Computed values

crystal, symmetry, functional, result
In4Rb3Se4Tl, #8, PBEsol, conventional cell volume (Z = 2) 774.9 Å³
L10 PdZn, P4/mmm, r2SCAN, unit cell volume 27.98 Å³; number of formula units Z 1
Sb2V3, #166, PBEsol, unit-cell volume (hexagonal axes) 519.3 Å³; number of formula units Z 6; volume per atom 17.31 Å³
Nb2Pb, #139, LDA, volume of the conventional unit cell 113.3 Å³; number of atoms in the cell 6
PtS2, Fd-3m, r²SCAN+rVV10, unit cell volume 978.7 Å³; number of formula units Z 16; volume per atom 20.39 Å³
wolframite indium tantalate, #13, r2SCAN, unit-cell volume (Z = 2) 145.1 Å³
CaCu5-type SrCu5, P6/mmm, LDA, unit cell volume 88.79 Å³; number of atoms in the cell 6
Cu3O4Zn, #115, r2SCAN, cell volume V (Z = 4) 353.0 Å³
Al2Ni5Zn, #65, r2SCAN, volume of the conventional unit cell (16 atoms) 180.3 Å³
Ga3Ti, #221, r2SCAN, unit-cell volume (Z = 1) 61.68 Å³
AlAuCa, #129, PET-MAD-S 1.6 (machine-learned potential), unit cell volume 134.1 Å³; number of formula units Z 2
BaCl4Pb, #123, r2SCAN, unit-cell volume (Z = 1) 183.9 Å³; volume per atom 30.65 Å³
LaMnP2Ru, #119, HSE06, cell volume (Z = 2) 163.6 Å³; volume per atom 16.36 Å³
BaMoSe4, #88, optPBE-vdW, conventional cell volume 791.3 Å³; number of formula units Z 4; volume per atom 32.97 Å³
Mg3SbAs, C2/c, r²SCAN+rVV10, volume of the unit cell 1023 Å³; number of formula units Z 8; volume per atom 25.57 Å³
HfMgSc2, #123, r2SCAN, unit-cell volume (4 atoms) 93.48 Å³